Computed values

crystal	symmetry	case	method	result
C$_{28}$H$_{22}$N$_{2}$O$_{18}$Sm$_{2}$	P$\bar{1}$, triclinic	-	r²SCAN+rVV10	electron effective mass m* 16.00 m_0
GeS	R3m	(11-20) surface, 11.3 Å film	PET-OMAD-S (machine-learned potential)	surface energy per unit area 0.31 J/m^2
Al1 Pt1 Yb1	Pnma, orthorhombic	-	DFT-r2SCAN	main component V$_{zz}$ of the EFG tensor at Al -1.25 ×10²¹ V/m²; asymmetry parameter of the electric field gradient at Al 0.20; magnitude of e²qQ/h at the Al site 4.42 MHz; max. NQR freq. (Al) 1.31 MHz
Mg2 O6 Ti1 Zr1	C2/m, monoclinic	-	SevenNet-0 (machine-learned potential)	lowest zone-center optical phonon frequency (negative if imaginary) -152.3 1/cm